## SnCdGe2P3As (P1)
HSE06 results
electronic density of states near the Fermi level (within about 0.2 eV): 0.063 states/eV per atom

## Pd2B (Pnnm), biaxial ε_∥ = -1.2%, (100) plane
r2SCAN results
electronic density of states near the Fermi level (within about 0.2 eV): 0.256 states/eV per atom
total energy per atom referenced to zero strain: 1.893 meV/atom
avg. in-plane stress (+ = tension): -2.044 GPa

## CuRhFe (P4/nmm)
SCAN+rVV10 results
electronic density of states near the Fermi level (within about 0.2 eV): 0.883 states/eV per atom
spin polarisation near the Fermi level: -22.88 %
maximum atom-resolved spin moment: 2.983 Bohr magnetons

## NbRuPd (P63/mmc)
MS-PBEl results
electronic density of states near the Fermi level (within about 0.2 eV): 0.618 states/eV per atom